SrPo in Fm-3m was studied in r2SCAN+rVV10, where its bulk modulus equals 33 GPa.
Within r²SCAN, In7La3 in Cmmm, no. 65 is found to have an absorption of a small sphere in water (400 to 700 nm) of 17 μm²/μm³ and an absorption of a small sphere in water (700 to 1350 nm) of 3.3 μm²/μm³.
Within r²SCAN, Al2Cu4ZnZr in R-3m, no. 166 is found to have a formation energy of -0.25 eV per atom.
Within HSEsol, La2Mg2Pd in I4/mmm, no. 139 ((001) biaxial strain, ε∥ = +3%, ε⊥ = 0) (remark: doubtful) is found to have a density of states within about 0.2 eV of the Fermi level of 0.650 states/eV per atom.
Within r²SCAN, Al28V in I-43m, no. 217 is found to have a shear modulus of 21.6 GPa, a Young's modulus of 59.8 GPa, a Poisson ratio of 0.38, a density of 2.84 g/cm³, a hydrostatic bulk modulus of 86.5 GPa and a universal anisotropy index of 1.5.
Within r²SCAN, Yb4Hf3O12 in P-1 is found to have an energy above hull of 0.0 meV/atom, a cohesive energy of 6.88 eV/atom, a density of 9.76 g/cm³ and a formation energy with spin-orbit coupling of -3.677 eV/atom.
SbScTi in I4/mmm, no. 139 was studied in r²SCAN, where its mean Bader charge (Sc) equals 1.43 e, its mean Bader charge (Ti) equals 0.61 e and its mean Bader charge (Sb) equals -2.04 e.
Ba4InSb4 in P4_2/nmc, no. 137 was studied in r2SCAN+rVV10, where its bulk modulus equals 33 GPa.
Within r²SCAN, BMg3N3 in P6_3/m, no. 176 is found to have a bulk over shear modulus of 1.48, a longitudinal sound speed of 9.54 km/s, a transverse sound speed of 5.69 km/s, a mean sound speed of 6.30 km/s, a Debye temperature of 868 K and a minimum lattice thermal conductivity of 2.5 W/(m K).
Co2Cu3NiSn6 in R-3, no. 148 (pressurized to 4 GPa) was studied in r²SCAN (remark: without LO-TO splitting), where its highest zone-center phonon equals 266 cm⁻¹.
monolayer arsenene on Hf(0001) was studied in r2SCAN+rVV10 (remark: the sheet didn't stay whole), where its unrelaxed work of separation equals 3.409 J/m², its spacing equals 2.25 Å, its work function of the contact equals 4.615 eV and its change of vacuum level on adding the sheet equals -0.063 eV.
NaO6Si2V pyroxene was studied in r2SCAN+U, where its mean Bader charge (Na) equals 0.89 e, its mean Bader charge (V) equals 2.02 e, its mean Bader charge (Si) equals 3.33 e and its mean Bader charge (O) equals -1.60 e.
C13H17BO3 in P-1 was studied in r2SCAN+rVV10, where its energy above hull equals 165 meV/atom, its cohesive energy equals 4.86 eV/atom and its density equals 1.26 g/cm³.
Within PBE+D3, Ba2V2Te2O11 in P21/m is found to have a theoretical least direct gap of 3.22 eV.
GeNi9 in P4/mmm, no. 123 was studied in r²SCAN, where its volume equals 10.7 Å³ per atom.
Within r2SCAN+U+rVV10, ordered TiBr1.5Cl1.5 in Pm, no. 6 is found to have a distance to the next valence band of its spin of 0.00 eV.